Simulation summary

[r²SCAN+rVV10] K4InI5 in I4/mmm: energy separation ΔE to the next valence band = 1.82 eV
[r²SCAN+rVV10] C11H8Cl4N3ORe in P-1: energy separation ΔE to the next valence band = 0.00 eV
[DFT-r2SCAN] SrScS2F in P4/mmm: energy separation ΔE to the next valence band = 1.60 eV
[DFT-r2SCAN] Na2TiSe3 in P2_1/m: energy separation ΔE to the next valence band = 0.17 eV